DFT results

Formula; Symmetry; System; Method; Remark; Result; measured
tetragonal InPd2SbTi2; #122; at T = 600 K; r2SCAN meta-GGA; -; "κ_lat 5.6 W/(m K); isotopically pure lattice thermal conductivity 5.7 W/(m K); lattice thermal conductivity at a crystallite size of 100 nm 3.4 W/(m K); lattice component of thermal diffusivity 2.7 mm²/s; CV/V 2.08 MJ/(m³ K); Cv-weighted anharmonic phonon linewidth as % of frequency 1.5"; -
rhombohedral LuO3Y; #148; strontium at the yttrium position, 1 out of 6; DFT-LDA; doubtful: the moment doesn't fit the electron count, so bands are partly filled on this k-mesh; "net spin magnetisation per cell 0.900 μ_B; maximum site-projected spin moment 0.110 μ_B"; -
orthorhombic CaO5Se2; #61; -; r2SCAN meta-GGA; -; "mean atoms-in-molecules (AIM) basin volume for Ca 12.1 Å^3; mean atoms-in-molecules (AIM) basin volume for Se 15.0 Å^3; mean atoms-in-molecules (AIM) basin volume for O 15.8 Å^3"; -
monoclinic Au2MgSSe3Sn; #8; -; DFT (PBEsol); -; atomic volume 25.3 Å³ per atom; -
TiNi7; P-6m2; -; PET-OMat-S (machine-learned potential); -; "elastic stiffness constant C44 59.79 GPa; ν_VRH 0.331; speed of sound (longitudinal, polycrystalline) 5.864 km/s; shear sound speed (polycrystalline) 2.949 km/s; θD^el 439.9 K"; -
rhombohedral Cu3Nb3O11Ti; #167; -; r2SCAN+U; -; net magnetic moment μ 0.00 μB per atom; -
trigonal C5NbSi3Ta; #156; neutral tantalum self-interstitial, 40 atoms per supercell; DFT (PBEsol); -; density of states within about 0.4 eV of the Fermi energy 0.325 states/eV per atom; -
PKU-5 (Al4B6O15); -; interstitial Al; r2SCAN with HSE06 band edges; further charges may be stable; "number of unpaired electrons per defect of charge +3 0.00; number of unpaired electrons per defect of charge +1 0.00; number of unpaired electrons per defect of charge -1 0.00; number of unpaired electrons per defect of charge -2 1; number of unpaired electrons per defect of charge -3 0.00"; -
tetragonal As2F12Mn; #122; -; r2SCAN+U; -; net magnetic moment μ 0.00 μB per atom; -
Mg5Ag; Cm; -; r2SCAN meta-GGA; -; "spectral width of the hyperbolic regime 0.00 eV; mean imaginary dielectric constant ε₂ due to interband transitions at wavelengths of 800 to 2500 nm 54"; -
orthorhombic Ir5Sc2Si3; #36; -; r2SCAN meta-GGA; -; "mean atoms-in-molecules (AIM) basin volume for Sc 9.7 Å^3; mean atoms-in-molecules (AIM) basin volume for Ir 20.3 Å^3; mean atoms-in-molecules (AIM) basin volume for Si 9.4 Å^3"; -
trigonal Rh3Ta2Zn; #164; -; r2SCAN meta-GGA; -; "ε2^inter(3 eV) 18; ε2^inter(5 eV) 13"; -
monoclinic C4H4MnN8O2; #14; -; r2SCAN+rVV10; -; E(VB) − E(VB−1) in the spin channel of the valence-band maximum 0.00 eV; -
monoclinic CsLaO8S2; #14; -; r2SCAN meta-GGA; -; "hull distance 0.0 meV per atom; cohesion energy 5.07 eV atom⁻¹; density ρ 4.07 g/cm³"; density = 4.19 g/cm³ (monoclinic)
monoclinic C8H20I4N2Pb; #14; -; r2SCAN+rVV10; -; "conduction-band mass along the layers 0.25 m0; electron density-of-states effective mass 2.1 m0; effective density of states in the conduction band at 300 K 7.7e+19 per cm³; energy separation to the next conduction band 0.00 eV; hole effective mass 0.47 m0; in-plane hole effective mass 0.32 m0"; -
monoclinic PaSe6Tl2Y2; #12; -; r2SCAN+rVV10; -; "electron density-of-states effective mass 3.2 m0; effective density of states in the conduction band at 300 K 1.4e+20 per cm³; separation between the lowest conduction band and the next one of the same spin 0.02 eV; ΔE from CBM to opposite-spin CBM 0.21 eV; hole DOS mass mdh 14 m0; valence-band effective DOS at 300 K 1.3e+21 per cm³"; -
monoclinic AgSbTe (100) surface; #13; -; r2SCAN+rVV10; -; surface IP 4.56 eV; -
trigonal AuSbTe; #156; -; r2SCAN+rVV10; -; electronic DOS at the Fermi energy 0.37 per eV per atom; -
monoclinic AgKO6P2; #14; at T = 300 K; r2SCAN meta-GGA; -; "κ_lat (a axis) 0.64 W/(m K); lattice thermal conductivity along [010] 0.68 W/(m K); c-axis lattice thermal conductivity 1.1 W/(m K)"; -
trigonal F6GeLiTl; #149; -; r2SCAN meta-GGA; -; "n(Ge 4p) per atom summed over filled states 0.7; VBM-referenced center of mass of the occupied Ge 4p partial DOS -5.00 eV; n(F 2p) per atom summed over filled states 5.6; VBM-referenced center of mass of the occupied F 2p partial DOS -2.99 eV"; -
trigonal Au2Li7; #162; -; DFT-LDA; -; density of states within about 0.2 eV of the Fermi energy 0.343 states/eV per atom; -
orthorhombic Bi2Nb2O9Ra; #42; -; r2SCAN meta-GGA; -; "mean atoms-in-molecules (AIM) basin volume for Ra 22.6 Å^3; mean atoms-in-molecules (AIM) basin volume for Bi 20.3 Å^3; mean atoms-in-molecules (AIM) basin volume for Nb 9.3 Å^3; mean atoms-in-molecules (AIM) basin volume for O 13.7 Å^3"; -
trigonal Fr3LaNb2O8; #164; -; r2SCAN meta-GGA; -; "n(La 5d) per atom summed over filled states 1.1; VBM-referenced center of mass of the occupied La 5d partial DOS -1.99 eV; n(La 4f) per atom summed over filled states 0.2; VBM-referenced center of mass of the occupied La 4f partial DOS -1.10 eV; n(Nb 4d) per atom summed over filled states 2.8; VBM-referenced center of mass of the occupied Nb 4d partial DOS -2.27 eV"; -
tetragonal GeS2; #122; fluorine at the sulfur position; r2SCAN with HSE06 band edges; -; "number of unpaired electrons per defect of charge +1 0.00; number of unpaired electrons per defect of charge 0 1; number of unpaired electrons per defect of charge -1 0.00"; -